[r²SCAN] potassium uranium titanium oxide (K2UTiO6) (Fm-3m): n(Ti 3d) per atom summed over filled states = 1.9, barycentre of the filled part of the Ti 3d band referenced to the valence band edge Ev = -2.93 eV, n(O 2p) per atom summed over filled states = 4.7, barycentre of the filled part of the O 2p band referenced to the valence band edge Ev = -1.97 eV
[r²SCAN] BaYNi10 (Pmmm): n(Ba 5p) per atom summed over filled states = 5.9, DOS-weighted average of E − EF over occupied Ba 5p states = -12.78 eV, n(Y 4d) per atom summed over filled states = 2.3, DOS-weighted average of E − EF over occupied Y 4d states = -2.84 eV, n(Ni 3d) per atom summed over filled states = 8.9, DOS-weighted average of E − EF over occupied Ni 3d states = -1.85 eV
[r²SCAN] Ca2ZrNi9 intermetallic (R-3m): n(Zr 4d) per atom summed over filled states = 3.0, DOS-weighted average of E − EF over occupied Zr 4d states = -2.75 eV, n(Ni 3d) per atom summed over filled states = 8.9, DOS-weighted average of E − EF over occupied Ni 3d states = -2.00 eV
[r²SCAN] CaY2Mg5 (I4/mmm): n(Y 4d) per atom summed over filled states = 2.6, DOS-weighted average of E − EF over occupied Y 4d states = -1.08 eV
[r²SCAN+rVV10] AuBrCl2Cs (I4/mmm): n(Cl 3p) per atom summed over filled states = 5.5, barycentre of the filled part of the Cl 3p band referenced to the valence band edge Ev = -2.76 eV
[r²SCAN] nickel scandium chloride (NiSc7Cl12) (R-3): n(Ni 3d) per atom summed over filled states = 8.7, barycentre of the filled part of the Ni 3d band referenced to the valence band edge Ev = -3.05 eV, n(Sc 3d) per atom summed over filled states = 1.7, barycentre of the filled part of the Sc 3d band referenced to the valence band edge Ev = -3.01 eV, n(Cl 3p) per atom summed over filled states = 5.5, barycentre of the filled part of the Cl 3p band referenced to the valence band edge Ev = -5.92 eV
[r²SCAN+rVV10] C6H5Br3Se (C2/c): n(C 2p) per atom summed over filled states = 3.1, n(H 1s) per atom summed over filled states = 0.7, barycentre of the filled part of the H 1s band referenced to the valence band edge Ev = -5.57 eV, n(Se 4p) per atom summed over filled states = 3.4, n(Br 4p) per atom summed over filled states = 5.2, barycentre of the filled part of the Br 4p band referenced to the valence band edge Ev = -1.84 eV
[r²SCAN+rVV10] C10H11CrNO2 (P2_1/m): n(C 2p) per atom summed over filled states = 2.7, barycentre of the filled part of the C 2p band referenced to the valence band edge Ev = -5.25 eV, n(O 2p) per atom summed over filled states = 4.5, barycentre of the filled part of the O 2p band referenced to the valence band edge Ev = -6.04 eV
[r²SCAN+U] CuLi4O18P6 (P1): n(Cu 3d) per atom summed over filled states = 9.1, barycentre of the filled part of the Cu 3d band referenced to the valence band edge Ev = -3.02 eV, n(P 3p) per atom summed over filled states = 1.1, barycentre of the filled part of the P 3p band referenced to the valence band edge Ev = -5.64 eV, n(O 2p) per atom summed over filled states = 5.0, barycentre of the filled part of the O 2p band referenced to the valence band edge Ev = -2.92 eV
[r²SCAN] Pt3In2Sn intermetallic (Cmcm): n(Sn 5s) per atom summed over filled states = 1.5, DOS-weighted average of E − EF over occupied Sn 5s states = -7.68 eV, n(Sn 5p) per atom summed over filled states = 2.4, DOS-weighted average of E − EF over occupied Sn 5p states = -3.84 eV
[r²SCAN] palladium tin sulfide (Pd6Sn2S) (P-62m): n(S 3p) per atom summed over filled states = 4.4, DOS-weighted average of E − EF over occupied S 3p states = -5.49 eV
[r²SCAN] Pr2NiGa12 intermetallic (P4/nbm): n(Pr 5d) per atom summed over filled states = 2.3, DOS-weighted average of E − EF over occupied Pr 5d states = -2.74 eV, n(Ni 3d) per atom summed over filled states = 8.9, DOS-weighted average of E − EF over occupied Ni 3d states = -2.35 eV, n(Ga 4s) per atom summed over filled states = 1.0, DOS-weighted average of E − EF over occupied Ga 4s states = -6.72 eV
[r²SCAN] ordered Hf0.25Zr0.75 (Pmmn): n(Hf 5d) per atom summed over filled states = 3.0, DOS-weighted average of E − EF over occupied Hf 5d states = -1.61 eV, n(Zr 4d) per atom summed over filled states = 3.1, DOS-weighted average of E − EF over occupied Zr 4d states = -1.61 eV
[r²SCAN] B2CaO6Pb (R-3): n(O 2p) per atom summed over filled states = 5.0, barycentre of the filled part of the O 2p band referenced to the valence band edge Ev = -2.55 eV
[r²SCAN] Ni2RhCu5 intermetallic (Pbam): n(Ni 3d) per atom summed over filled states = 8.9, DOS-weighted average of E − EF over occupied Ni 3d states = -1.39 eV, n(Rh 4d) per atom summed over filled states = 8.5, DOS-weighted average of E − EF over occupied Rh 4d states = -2.63 eV, n(Cu 3d) per atom summed over filled states = 9.8, DOS-weighted average of E − EF over occupied Cu 3d states = -2.88 eV
[r²SCAN] YSc2Ni9 intermetallic (R-3m): n(Y 4d) per atom summed over filled states = 2.3, DOS-weighted average of E − EF over occupied Y 4d states = -2.86 eV, n(Sc 3d) per atom summed over filled states = 1.9, DOS-weighted average of E − EF over occupied Sc 3d states = -2.39 eV, n(Ni 3d) per atom summed over filled states = 8.9, DOS-weighted average of E − EF over occupied Ni 3d states = -2.05 eV
[r²SCAN] Ba3Ge2O8Sr (P-3m1): n(Ba 5p) per atom summed over filled states = 5.9, barycentre of the filled part of the Ba 5p band referenced to the valence band edge Ev = -10.59 eV, n(Ge 4s) per atom summed over filled states = 0.5, barycentre of the filled part of the Ge 4s band referenced to the valence band edge Ev = -5.62 eV, n(Ge 4p) per atom summed over filled states = 1.0, barycentre of the filled part of the Ge 4p band referenced to the valence band edge Ev = -2.89 eV
[r²SCAN] silver gold telluride (Ag4Au4Te) (I4/mmm): n(Ag 4d) per atom summed over filled states = 9.9, DOS-weighted average of E − EF over occupied Ag 4d states = -4.67 eV, n(Au 5d) per atom summed over filled states = 9.8, DOS-weighted average of E − EF over occupied Au 5d states = -4.28 eV, n(Te 5s) per atom summed over filled states = 1.9, DOS-weighted average of E − EF over occupied Te 5s states = -11.93 eV
[r²SCAN] ScAgAuGa intermetallic (F-43m): n(Sc 3d) per atom summed over filled states = 2.0, DOS-weighted average of E − EF over occupied Sc 3d states = -2.45 eV, n(Ag 4d) per atom summed over filled states = 9.8, DOS-weighted average of E − EF over occupied Ag 4d states = -5.49 eV, n(Au 5d) per atom summed over filled states = 9.6, DOS-weighted average of E − EF over occupied Au 5d states = -5.24 eV
[r²SCAN] TiMnCoRh intermetallic (F-43m): n(Ti 3d) per atom summed over filled states = 2.8, DOS-weighted average of E − EF over occupied Ti 3d states = -2.62 eV, n(Mn 3d) per atom summed over filled states = 5.6, DOS-weighted average of E − EF over occupied Mn 3d states = -2.83 eV, n(Co 3d) per atom summed over filled states = 7.8, DOS-weighted average of E − EF over occupied Co 3d states = -2.26 eV
[r²SCAN] barium palladium tin antimonide (Ba2Pd4Sn3Sb) (P-4m2): n(Ba 5p) per atom summed over filled states = 6.0, DOS-weighted average of E − EF over occupied Ba 5p states = -13.54 eV, n(Pd 4d) per atom summed over filled states = 9.4, DOS-weighted average of E − EF over occupied Pd 4d states = -3.13 eV, n(Sn 5s) per atom summed over filled states = 1.6, DOS-weighted average of E − EF over occupied Sn 5s states = -7.34 eV
[r²SCAN+U] thallium strontium iron oxide (TlSr2FeO5) (Cmc2_1): n(O 2p) per atom summed over filled states = 5.2, barycentre of the filled part of the O 2p band referenced to the valence band edge Ev = -1.78 eV
[r²SCAN+U] YFeSbO6 (P312): n(Sb 5p) per atom summed over filled states = 1.0, barycentre of the filled part of the Sb 5p band referenced to the valence band edge Ev = -4.75 eV, n(O 2p) per atom summed over filled states = 5.0, barycentre of the filled part of the O 2p band referenced to the valence band edge Ev = -2.72 eV
[r²SCAN+U] potassium lithium manganese oxide (K11LiMn4O16) (I-42m): n(K 3p) per atom summed over filled states = 5.9, barycentre of the filled part of the K 3p band referenced to the valence band edge Ev = -12.89 eV, n(Mn 3d) per atom summed over filled states = 4.8, barycentre of the filled part of the Mn 3d band referenced to the valence band edge Ev = -4.24 eV, n(O 2p) per atom summed over filled states = 5.0, barycentre of the filled part of the O 2p band referenced to the valence band edge Ev = -2.70 eV
[r²SCAN+rVV10] BTe2Y5 (Pbam): n(Te 5p) per atom summed over filled states = 4.4, DOS-weighted average of E − EF over occupied Te 5p states = -4.37 eV
[r²SCAN] niobium vanadium cobalt carbide (Nb2V4Co3C3) (C2/c): n(Nb 4d) per atom summed over filled states = 4.2, DOS-weighted average of E − EF over occupied Nb 4d states = -3.00 eV, n(V 3d) per atom summed over filled states = 3.9, DOS-weighted average of E − EF over occupied V 3d states = -2.82 eV, n(Co 3d) per atom summed over filled states = 7.7, DOS-weighted average of E − EF over occupied Co 3d states = -2.64 eV
[r²SCAN+U] thallium molybdenum oxide (Tl3Mo10O30) (C2/m): n(O 2p) per atom summed over filled states = 4.7, DOS-weighted average of E − EF over occupied O 2p states = -4.75 eV
[r²SCAN] Ti2CuZn6 intermetallic (Cmmm): n(Ti 3d) per atom summed over filled states = 3.2, DOS-weighted average of E − EF over occupied Ti 3d states = -1.24 eV, n(Cu 3d) per atom summed over filled states = 9.8, DOS-weighted average of E − EF over occupied Cu 3d states = -3.36 eV, n(Zn 3d) per atom summed over filled states = 10, DOS-weighted average of E − EF over occupied Zn 3d states = -7.49 eV
[r²SCAN+U] thallium manganese tin fluoride (Tl3Mn2SnF9) (P-3m1): n(Tl 6s) per atom summed over filled states = 1.9, barycentre of the filled part of the Tl 6s band referenced to the valence band edge Ev = -4.25 eV, n(Tl 6p) per atom summed over filled states = 0.5, barycentre of the filled part of the Tl 6p band referenced to the valence band edge Ev = -4.83 eV, n(Mn 3d) per atom summed over filled states = 5.1, barycentre of the filled part of the Mn 3d band referenced to the valence band edge Ev = -2.24 eV
[r²SCAN+U] Ga2UBr6 (P21/c): n(Ga 4s) per atom summed over filled states = 2.0, barycentre of the filled part of the Ga 4s band referenced to the valence band edge Ev = -2.79 eV, n(Ga 4p) per atom summed over filled states = 0.9, n(U 6d) per atom summed over filled states = 2.2, n(U 5f) per atom summed over filled states = 2.8, barycentre of the filled part of the U 5f band referenced to the valence band edge Ev = -0.80 eV
[r²SCAN] MnCo4Ga3 intermetallic (Pmmm): n(Ga 4p) per atom summed over filled states = 2.5, DOS-weighted average of E − EF over occupied Ga 4p states = -4.31 eV
[r²SCAN+rVV10] sodium thallium indium bromide (NaTlIn2Br4) (P2/m): n(Tl 6s) per atom summed over filled states = 1.9, barycentre of the filled part of the Tl 6s band referenced to the valence band edge Ev = -4.70 eV, n(Tl 6p) per atom summed over filled states = 0.9, n(In 5s) per atom summed over filled states = 1.9, barycentre of the filled part of the In 5s band referenced to the valence band edge Ev = -3.29 eV, n(In 5p) per atom summed over filled states = 0.8